At the r²SCAN+rVV10 with HSE06 band edges level, a substitutional nitrogen impurity at the oxygen site (NO) in tin(II) hydrogen phosphate (No. 14) (at (0.49, 0.08, 0.77) on a 4e lattice site) (remark: further charges may be stable) shows a 0–0 transition energy for electron capture starting from charge state 0 of 2.98 eV, an E_rel (e⁻ capture at q = 0) of 1.50 eV, a mean phonon energy ħω for electron capture at q = 0 of 73 meV, a classical electron capture barrier ΔEb (initial charge 0) of 0.37 eV, an emission peak energy for radiative electron capture in charge state 0 of 1.48 eV and a full width at half maximum of the emission band at 300 K for electron capture at charge 0 of 0.83 eV.
According to r2SCAN, barium iron nickel phosphide (BaFeNiP2) (No. 119) has a total magnetic moment per atom of 0.00 Bohr magnetons per atom.
According to r²SCAN+U, CoPtO4 (P21/c) has a volume scaling exponent of the magnetic moment of 3.50 and a K of 189 GPa.
According to r2SCAN, the Sc-Zn compound ScZn2 (No. 194) has a Sc phonon band center of 167 cm-1 and a Zn phonon band center of 144 cm-1.
At the HSE06 level, a substitutional aluminum impurity at the germanium site (AlGe) in Ag2GeMgO4 (No. 82) shows a (-/0) charge transition level above the VBM of 0.72 eV and a (-/0) charge transition level below the CBM of 1.26 eV.
At the r2SCAN level, zavaritskite (bismuth oxyfluoride) (No. 129) shows a bulk modulus of 101 GPa.
At the r2SCAN level, the La-Ru-Au compound La6RuAu5 (No. 71) shows a main component Vzz of the EFG tensor at Ru of 0.44 ×10²¹ V/m² and a Ru quadrupolar asymmetry parameter ηQ of 0.40.
According to r²SCAN+rVV10, magnesium zinc chloride (Mg5ZnCl12) (No. 12) has a main component Vzz of the EFG tensor at Zn of 0.58 ×10²¹ V/m², a Zn quadrupolar asymmetry parameter ηQ of 0.01, an unsigned quadrupole coupling constant (QCC) of Zn of 1.71 MHz and a maximum zinc nuclear quadrupole resonance (NQR) frequency of 0.513 MHz.
At the HSE06 level, the (010) surface of Ba5SrO6 (C2/m) (ending in Ba2O2 over BaSrO2, from the bulk band edges) shows an E_vac − E_CBM of -0.04 eV.
At the r²SCAN+D3(BJ) level, a neutral interstitial oxygen atom (O_i) in potassium magnesium silver sulfide (KMgAgS2) (No. 13) (vs. pure elements, 40 atoms/cell) shows a formation energy E_f of -1.02 eV.
At the PBEsol level, a substitutional cobalt impurity at the vanadium site (Co_V) in L10 IrV (1/16 substitution) shows a substitutional energy of 0.56 eV.
According to r²SCAN+rVV10 with HSE06 band edges, a native zirconium interstitial (Zr_i) in zirconium molybdate (No. 12) has a zero-phonon energy for hole capture at a centre of charge +3 of 2.88 eV, a relaxation energy for hole capture in charge state +3 of 1.55 eV, an emission peak energy for radiative hole capture in charge state +3 of 1.33 eV and a luminescence band width at 300 K for capture of a hole by the defect with charge +3 of 0.76 eV.